Simulation summary

MACE-MPA-0 (machine-learned potential) run on zinc blende ZnS finished: volume of the unit cell = 161.7 Å³, number of formula units Z = 4
SevenNet-l3i5 (machine-learned potential) run on rhombohedral ordered In0.5Ga0.5AlO3 in R3 finished: volume of the unit cell (hexagonal axes) = 303.0 Å³, number of atoms in the cell = 30
DFT (r2SCAN) run on CoNi in P4/nmm finished: volume of the unit cell = 85.20 Å³, number of formula units Z = 4
DFT (PBEsol) run on tetragonal Y-Pd-Cu-Ga compound YPd4CuGa2 in P4/mmm finished: volume of the unit cell = 123.2 Å³, number of formula units Z = 1, volume per atom = 15.40 Å³
r2SCAN+U run on DyVO3 in Pnma finished: volume of the unit cell (Z = 4) = 223.6 Å³
DFT (r2SCAN) run on monoclinic La-Cu compound La2Cu in C2/m finished: volume of the unit cell = 358.8 Å³, number of atoms in the cell = 12
LAK run on InSb (indium monoantimonide) finished: volume of the unit cell (8 atoms) = 301.1 Å³
PET-OMAD-S (machine-learned potential) run on Mg6IrRh2Cu3 in C2/m finished: volume of the unit cell (24 atoms) = 353.2 Å³
DFT (PBE) run on Na3ScBr6 in P-31c finished: volume of the unit cell = 627.4 Å³, number of atoms in the cell = 20
DFT (PBEsol) run on orthorhombic Ta-Fe-Ir-Ni compound TaFeIrNi in Pmmm finished: volume of the unit cell (4 atoms) = 52.01 Å³
DFT (LDA) run on cooperite (platinous sulfide) finished: volume of the unit cell = 71.52 Å³, number of atoms in the cell = 4
DFT (PBEsol) run on tetragonal barium iron iridium germanide (Ba2FeIr4Ge3) in P-4m2 finished: volume of the unit cell = 191.3 Å³, number of atoms in the cell = 10, volume per atom = 19.13 Å³
rev-vdW-DF2 run on hexagonal Sr-Pt-Ga compound SrPt3Ga2 in P6/mmm finished: volume of the unit cell (6 atoms) = 112.1 Å³
hybrid DFT (HSE06) run on orthorhombic Cd3S2Se in Cmc21 finished: volume of the unit cell = 638.7 Å³, number of formula units Z = 4
DFT (r2SCAN) run on orthorhombic Th-Mn-Ni compound ThMn2Ni3 in Cmmm finished: volume of the unit cell (12 atoms) = 182.8 Å³
HISS run on tetragonal Sr-Sc-La-Ir compound Sr2ScLaIr in P4/mmm finished: volume of the unit cell = 191.1 Å³, number of atoms in the cell = 5